DFT results

cubic Mn₂CoSn (F4̄3m, cubic) / HSE / unit-cell volume (16 atoms) 243.4 Å³